formula	symmetry	functional	result
rubidium potassium gold oxide (Rb2KAuO2)	Pnnm, no. 58	r2SCAN+rVV10 shifted to the HSE06 gap	RI (long-wavelength limit) 1.86; optical permittivity ε_opt 3.45; n at 589 nm 1.92; optical birefringence (λ → ∞) 0.064; birefringence (λ = 589 nm) 0.076; Abbe coefficient 17
Mg2Te2O7	Cm, no. 8	r2SCAN shifted to the HSE06 gap	RI (long-wavelength limit) 1.87; optical permittivity ε_opt 3.49; n at 589 nm 1.91; optical birefringence (λ → ∞) 0.124; birefringence (λ = 589 nm) 0.139; Abbe coefficient 32
TaVBr6	P-31m	r2SCAN+U+rVV10 shifted to the HSE06 gap	RI (long-wavelength limit) 2.18; optical permittivity ε_opt 4.77; n at 589 nm 2.34; optical birefringence (λ → ∞) 0.287; birefringence (λ = 589 nm) 0.500; photon energy hν at the 1 per micron onset of direct absorption 2.34 eV
RbNaTlBi intermetallic	R3m, no. 160	r2SCAN shifted to the HSE06 gap+SOC	RI (long-wavelength limit) 4.28; optical permittivity ε_opt 18.3; n at 589 nm 3.11; optical birefringence (λ → ∞) 1.294; birefringence (λ = 589 nm) 0.302; photon energy hν at the 1 per micron onset of direct absorption 0.45 eV
C8H8Cu2Mo4N4O13	P-1, no. 2	r2SCAN+rVV10 shifted to the HSE06 gap	RI (long-wavelength limit) 2.16; optical permittivity ε_opt 4.66; n at 589 nm 2.37; optical birefringence (λ → ∞) 0.295; birefringence (λ = 589 nm) 0.477; photon energy hν at the 1 per micron onset of direct absorption 1.99 eV
francium potassium selenide (Fr3KSe2)	P-4m2, no. 115	r2SCAN+rVV10 shifted to the HSE06 gap	RI (long-wavelength limit) 1.94; optical permittivity ε_opt 3.78; n at 589 nm 2.07; optical birefringence (λ → ∞) 0.002; birefringence (λ = 589 nm) 0.003; photon energy hν at the 1 per micron onset of direct absorption 2.79 eV
thallium titanium sulfide (Tl2TiS3)	P21/m, no. 11	r2SCAN+rVV10 shifted to the HSE06 gap	RI (long-wavelength limit) 3.35; optical permittivity ε_opt 11.2; n at 589 nm 3.97; optical birefringence (λ → ∞) 0.136; birefringence (λ = 589 nm) 0.629; photon energy hν at the 1 per micron onset of direct absorption 1.08 eV
barium calcium lead selenide (Ba2CaPbSe4)	P2/m, no. 10	r2SCAN shifted to the HSE06 gap+SOC	RI (long-wavelength limit) 2.54; optical permittivity ε_opt 6.46; n at 589 nm 2.81; optical birefringence (λ → ∞) 0.054; birefringence (λ = 589 nm) 0.104; photon energy hν at the 1 per micron onset of direct absorption 2.56 eV
Mo3Te4Se2	P3m1, no. 156	r2SCAN+rVV10 shifted to the HSE06 gap	RI (long-wavelength limit) 3.81; optical permittivity ε_opt 14.6; n at 589 nm 4.60; optical birefringence (λ → ∞) 0.858; birefringence (λ = 589 nm) 1.109; photon energy hν at the 1 per micron onset of direct absorption 1.38 eV
lead cadmium uranium sulfide (Pb2CdUS6)	R3, no. 146	r2SCAN+rVV10 shifted to the HSE06 gap	RI (long-wavelength limit) 2.91; optical permittivity ε_opt 8.46; n at 589 nm 3.52; optical birefringence (λ → ∞) 0.122; birefringence (λ = 589 nm) 0.199; photon energy hν at the 1 per micron onset of direct absorption 2.01 eV
C10H10O4	P-1	r2SCAN+rVV10 shifted to the HSE06 gap	RI (long-wavelength limit) 1.64; optical permittivity ε_opt 2.70; n at 589 nm 1.66; optical birefringence (λ → ∞) 0.179; birefringence (λ = 589 nm) 0.191; Abbe coefficient 46
KIF2	R-3m	r2SCAN shifted to the HSE06 gap	RI (long-wavelength limit) 1.60; optical permittivity ε_opt 2.56; n at 589 nm 1.62; optical birefringence (λ → ∞) 0.248; birefringence (λ = 589 nm) 0.267; Abbe coefficient 35